Computed values

Crystal  Symmetry  System  Method  Remark  Result
ordered Hf0.5Ti0.5Ir3  P4/mmm, #123  -  r2SCAN meta-GGA  -  heat of formation -0.82 eV atom⁻¹
Ti2CBi  P63/mmc, #194  -  r2SCAN meta-GGA  metallic, and in good metals electrons carry most of the heat  B/G 2.28; compressional wave velocity 4.87 km/s; shear wave velocity 2.56 km/s; average speed of sound 2.86 km/s; Debye temperature θD 339 K; minimum lattice thermal conductivity 0.88 W/(m·K)
Ni-Ga compound Ni3Ga2  R-3m, #166  -  r2SCAN meta-GGA  -  Ni 3d partial density of states at the Fermi level per eV per Ni atom 0.42; Ga 4s partial density of states at the Fermi level per eV per Ga atom 0.039; Ga 4p partial density of states at the Fermi level per eV per Ga atom 0.17
MgAl2Se4 on GaSe  -  -  HSE06 with r²SCAN's spin-orbit shift  -  theoretical Eg(GaSe) 2.98 eV; theoretical Eg(MgAl2Se4) 2.10 eV
strontium bismuth oxide SrBi2O4  C2/m, #12  (201) surface, Bi termination above O, from the bulk band edges  HSE06 hybrid DFT  -  surface ionization potential (IP) 5.18 eV
CdGaAsS  R3m  -  r2SCAN meta-GGA  -  root mean square atomic displacement (S, ∥ c, 298 K) 0.093 Å; r.m.s. amplitude of thermal vibration of S transverse to the c-axis at T = 298 K 0.110 Å
Mg-Mn-Pd compound Mg2MnPd6  P42/mnm, #136  -  r²SCAN + SOC  -  spin magnetization 0.38 T
Ba4NaP3O  I4/mcm, #140  -  r²SCAN+rVV10  -  heat of formation -1.53 eV atom⁻¹
Nb-W compound Nb2W  I4/mmm, #139  -  r2SCAN meta-GGA  -  heat of formation -0.03 eV atom⁻¹
Mg5PtAu2  Pbam  -  r2SCAN meta-GGA  -  N(EF) 0.33 per eV per atom
CuGeSi3As3  R3m, #160  -  r2SCAN meta-GGA  -  volume per atom 20.8 Å^3/atom
C13H10CrO5  P-1, #2  -  r²SCAN+rVV10  -  theoretical band gap 2.36 eV
magnesium ruthenium cobalt silicide MgRuCoSi  F-43m, #216  (110) surface, 10.3 Å film  r2SCAN meta-GGA  -  mean nearest-neighbour distance 2.445 Å; slab thickness between the outermost nuclei 9.228 Å; separation of the closest pair of atoms 2.372 Å
Sc-Pt-Ni-Al compound Sc4PtNi2Al  R-3m, #166  -1% biaxial strain in the (0001) plane  r2SCAN meta-GGA  -  electronic DOS in a window of about ±0.2 eV centered on the Fermi energy 0.609 states/eV per atom; strain energy 2.084 meV atom⁻¹; avg. in-plane stress (+ = tension) -1.969 GPa
Ho3Co2Ge4  C2/m  -  r2SCAN meta-GGA  -  C11 161 GPa; C12 87.8 GPa; C13 42.7 GPa; C22 193 GPa; C23 42.5 GPa; C33 218 GPa
gadolinium vanadium oxide GdV2O4  C2, #5  -  r²SCAN+U  -  electron DOS effective mass 9.4 mₑ; electron effective density of states (Nc) at 300 K 7.2e+20 cm⁻³; energy separation to the next conduction band of the same spin 0.01 eV; effective mass of holes 10 mₑ; density of states effective mass of holes 13 mₑ; NV (300 K) 1.2e+21 cm⁻³